Simulation summary

According to rev-vdW-DF2, Al2B2N3As (P3m1) has a cell volume (Z = 1) of 83.73 Å³.